Computed values

1. monoclinic Ni<sub>5</sub>O<sub>6</sub> in C2/m, No. 12: r²SCAN+U bulk over shear modulus 1.84, longitudinal sound speed 6.82 km/s, transverse sound speed 3.83 km/s, mean sound speed 4.26 km/s, Debye temperature 597 K, minimum lattice thermal conductivity 1.8 W/(m K)